crystal  symmetry  functional  remark  magnetic moment [μB per formula unit]
CsPt2S3  R-3m  r²SCAN  -  0.00
cubic Ag4Cl6FMn  F-43m  r2SCAN+U+rVV10  -  4.00
SrGa2Si4  Cmc21  r²SCAN  -  0.00
LuRu2P2  I4/mmm  r²SCAN  -  0.00
orthorhombic AsF3  Pna21  r2SCAN+rVV10  -  0.00
orthorhombic CaF5Ni  Immm  HSE  -  0.00
Hg3Au2S4  Ccce  r2SCAN+rVV10  -  0.00
tetragonal FeMnNi6  P4/mmm  LAK  -  11.16
monoclinic Ru2ScY2  C2/c  GGA-PBEsol  -  0.00
monoclinic CoFeNi4  Pm  AM05  another spin order may be lower  6.79
orthorhombic BrCl5Fr2Mn2  Amm2  LDA+U  not the ground state  10.0
triclinic Ba2Ir3O8  P-1  r²SCAN  -  3.00